Task: estimate the HSE06+D3(BJ) result for monoclinic C₂₁H₁₂OTe₂ [P2/c] (remark: doubtful: the cells may differ in a second way, such as a distortion that only some of them made, so their differences needn't come from the stated change).
Answer: unit-cell volume (Z = 2) 817.0 Å³ and volume per atom 11.35 Å³

Q: What does r2SCAN+SOC give for hexagonal V₂Cu₃Ir₃ intermetallic [P6̄m2]?
A: The unit-cell volume (Z = 1) is 103.9 Å³ and the volume per atom is 12.99 Å³.

Q: What does PET-OMat-S+D3(BJ) (machine-learned potential) give for BiSbSe3 [Pnma]?
A: The unit-cell volume (Z = 4) is 536.4 Å³.

Task: estimate the GGA-PBEsol result for LiCu2TaSeS3 [Cm].
Answer: unit-cell volume (Z = 2) 362.9 Å³

Task: estimate the GGA-PBEsol result for hexagonal Mg₃Ir₂CuIn₃ intermetallic [P6̄2m].
Answer: unit-cell volume 157.0 Å³ and number of atoms in the cell 9

Task: estimate the GGA-PBEsol result for AlGa3P2As2 [Cm].
Answer: unit-cell volume 342.9 Å³ and number of formula units Z 2

Q: What does r2SCAN+rVV10 give for triclinic SnCaSr₂BaSeS₄ [P1]?
A: The unit-cell volume (Z = 2) is 553.6 Å³.

Q: What does r2SCAN+rVV10 give for rhombohedral HfGeN₂ [R3m]?
A: The unit-cell volume (hexagonal axes) is 168.7 Å³, the number of formula units Z is 3 and the volume per atom is 14.06 Å³.

Q: What does GGA-PBEsol give for orthorhombic HgCd₂SeTe₂ [Imm2]?
A: The unit-cell volume (12 atoms) is 388.2 Å³.

Task: estimate the MACE-MPA-0+D3(BJ) (machine-learned potential) result for trigonal GeInBiSe [P3m1].
Answer: unit-cell volume 120.3 Å³ and number of formula units Z 1

Task: estimate the optB88-vdW result for rhombohedral strontium subnitride [R3̄m].
Answer: unit-cell volume (hexagonal axes, Z = 3) 262.2 Å³

Task: estimate the r²SCAN result for tetragonal Ir₂BaBP [P4/nmm].
Answer: unit-cell volume 186.9 Å³, number of atoms in the cell 10 and volume per atom 18.69 Å³

Q: What does r²SCAN give for Ti3Sn [Pm-3m]?
A: The unit-cell volume (4 atoms) is 73.68 Å³.

Q: What does PET-OMat-S (machine-learned potential) give for tetragonal Li₄Rb₄TeSe₃ [I4mm]?
A: The unit-cell volume is 690.3 Å³ and the number of formula units Z is 2.

Q: What does r²SCAN give for SmCo2Be2 [I4/mmm]?
A: The unit-cell volume (10 atoms) is 135.2 Å³.

Q: What does HSE03 give for Mn2FeGe [F-43m] (remark: doubtful)?
A: The unit-cell volume is 241.2 Å³ and the number of atoms in the cell is 16.